Computed values

Crystal	Symmetry	Case	Theory	Remark	Result	lab value
Y-Pd-Zn compound YPdZn	P-62m	-	DFT (r2SCAN)	-	elastic constant C11 131 GPa; elastic constant C12 76.8 GPa; elastic constant C13 83.5 GPa; elastic constant C33 115 GPa; elastic constant C44 29.3 GPa	-
platinum bismuth silicide Pt14BiSi20	P1	close pair	DFT (r2SCAN)	doubtful: the cells may differ in a second way, such as a distortion that only some of them made, so their differences needn't come from the stated change	binding energy E_b of the defect pair (negative for attraction) -0.127 eV	-
ZnAl2O4 spinel	-	-	rev-vdW-DF2	-	ΔE_f -2.8 eV/atom	formation enthalpy -2071 kJ/mol (298 K)
cesium beryllium oxide Cs2BeO2	P21/c	-	r²SCAN shifted to the HSE06 gap	-	principal refractive index at 589 nm (12° from a) 1.74; refractive index along the b axis at 589 nm 1.75; index of refraction at 589 nm for light polarized 54° from the c-axis 1.81	-